| compound | space group | case | functional | result |
|---|---|---|---|---|
| Fe3ZnSn2 | P6/mmm | - | DFT (r2SCAN) | computed bandgap energy 0.0 eV |
| MgGa2SnN4 | I-42m | (001) surface, ending in half a plane of Ga over 2 N, from the bulk band edges | DFT (r2SCAN) | surface ionisation energy 5.2 eV |
| Ce1 Co3 F12 Hg2 | C2/m | - | r2SCAN+U | magnitude of the spin contribution to the cobalt magnetic moment in the presence of SOC 2.64 μ_B; spin contribution to the total magnetic moment with SOC 3.00 μB per formula unit |
| Au1 Ba2 I1 | R3m | - | r2SCAN+rVV10 | computed bandgap energy 0.0 eV |